With r²SCAN, we obtain for Cu6MnTaSe8 (F-43m, cubic) a sizes of spin moments (with spin-orbit coupling, Mn) of 2.92 μB.
With r²SCAN, we obtain for NiPt (P2, monoclinic) a sizes of spin moments (with spin-orbit coupling, Pt) of 0.32 μB and a net spin moment (with spin-orbit coupling) of 1.16 μB per formula unit.
Calculations on MgVRhIr (P4mm, tetragonal) with r²SCAN yield a sizes of spin moments (with spin-orbit coupling, V) of 0.78 μB and a net spin moment (with spin-orbit coupling) of 0.85 μB per formula unit.
With r²SCAN, we obtain for Hf2CoGe (Amm2, orthorhombic) a sizes of spin moments (with spin-orbit coupling, Co) of 1.24 μB.
With r2SCAN+U, we obtain for La3Cr4AmO12 (Pm, monoclinic) a sizes of spin moments (with spin-orbit coupling, Cr) of 2.36 μB, a sizes of spin moments (with spin-orbit coupling, Am) of 5.27 μB and a net spin moment (with spin-orbit coupling) of 5.83 μB per formula unit.
With r²SCAN, we obtain for Ti3Co2Ir (P-3m1) a sizes of spin moments (with spin-orbit coupling, Co) of 1.55 μB and a net spin moment (with spin-orbit coupling) of 2.69 μB per formula unit.
Calculations on Ti3VIr2 (P-3m1) with r²SCAN yield a sizes of spin moments (with spin-orbit coupling, V) of 1.23 μB and a net spin moment (with spin-orbit coupling) of 0.98 μB per formula unit.
Calculations on Na3LiNp2Se6 (C2/m, monoclinic) with r2SCAN+rVV10 yield a sizes of spin moments (with spin-orbit coupling, Np) of 2.87 μB.
With r²SCAN, we obtain for PbCu2(SeO3)2Br2 (Cmcm) a sizes of spin moments (with spin-orbit coupling, Cu) of 0.66 μB.
Calculations on Zr5Mn4Au (P4/mmm, tetragonal) with r²SCAN yield a sizes of spin moments (with spin-orbit coupling, Mn) of 3.71 μB.
With r2SCAN+U, we obtain for Tl3PbCu2F9 (C2, monoclinic) a sizes of spin moments (with spin-orbit coupling, Cu) of 0.78 μB.
With r2SCAN+rVV10, we obtain for Cs2Ag2PuTe4 (C2/m, monoclinic) a sizes of spin moments (with spin-orbit coupling, Pu) of 4.45 μB.
With r²SCAN, we obtain for Ba3Lu2IrO9 (P-3m1, trigonal) a sizes of spin moments (with spin-orbit coupling, Ir) of 1.07 μB.
Calculations on NiPd14Sb (Amm2, orthorhombic) with r²SCAN yield a sizes of spin moments (with spin-orbit coupling, Ni) of 1.07 μB and a net spin moment (with spin-orbit coupling) of 3.33 μB per formula unit.
With r2SCAN+U, we obtain for Ra2Cu2VF12 (P-1, triclinic) a sizes of spin moments (with spin-orbit coupling, Cu) of 0.79 μB, a sizes of spin moments (with spin-orbit coupling, V) of 0.77 μB and a net spin moment (with spin-orbit coupling) of 0.99 μB per formula unit.
With r²SCAN, we obtain for BaMgIrO6 (P312, trigonal) a sizes of spin moments (with spin-orbit coupling, Ir) of 0.27 μB.
With r²SCAN, we obtain for K2Li2PuS4 (C2/m, monoclinic) a sizes of spin moments (with spin-orbit coupling, Pu) of 3.80 μB.
Calculations on Li3PuTi2Se6 (C2/m, monoclinic) with r²SCAN yield a sizes of spin moments (with spin-orbit coupling, Pu) of 4.49 μB, a sizes of spin moments (with spin-orbit coupling, Ti) of 0.93 μB and a net spin moment (with spin-orbit coupling) of 6.84 μB per formula unit.